{"compound": "Cu-Ni-Al compound Cu2NiAl", "space_group": "P4/mmm", "method": "r2SCAN", "rigidity modulus [GPa]": 59.8, "Young's modulus of elasticity [GPa]": 160, "Poisson's ratio (μ)": 0.34, "theoretical density [g/cm^3]": 7.60, "hydrostatic bulk modulus [GPa]": 169, "A^U": 3.4}
{"compound": "titanium molybdenum silicide (TiMoSi)", "space_group": "P4/nmm", "method": "HSE06", "frequency of the lowest Γ-point optical mode (negative values denote imaginary frequencies) [cm-1]": 139.7}
{"compound": "Ti-Pd-Cu compound Ti2PdCu", "space_group": "P4/mmm", "method": "r2SCAN", "E_form [eV per atom]": -0.30}
{"compound": "Sb4O5Cl2", "space_group": "P2_1/c", "system": "tellurium dopant on a chlorine site, 1/8 substitution", "method": "r2SCAN", "substitution energy [eV]": 2.85}
{"compound": "rubidium lead telluride (Rb2PbTe2)", "space_group": "P2_1/c", "method": "r2SCAN+rVV10", "computed E_g [eV]": 1.31}
{"compound": "Ba-Sr-Hg compound BaSr2Hg4", "space_group": "Immm", "method": "r2SCAN", "theoretical density [g/cm^3]": 8.003, "mean nearest-neighbour distance [Å]": 3.172, "lattice parameter along the a axis [Å]": 4.312, "b-axis lattice constant [Å]": 5.032, "c-axis length [Å]": 21.32, "average distance from the Hg site to its first coordination shell [Å]": 3.024}
{"compound": "diamond-cubic carbon", "system": "tungsten diffusing interstitially, q=0", "method": "HSE06", "migration energy E_m for 3D transport [eV]": 4.22}
{"compound": "barium arsenide (BaAs2)", "space_group": "Pc", "system": "sulfur dopant on an arsenic site, lattice site 2a (0.72 0.15 0.25), growth environment most favourable for its incorporation", "method": "r2SCAN+rVV10 with HSE06 band edges", "remark": "further charges may be stable", "formation energy with the Fermi level at midgap [eV]": 1.88}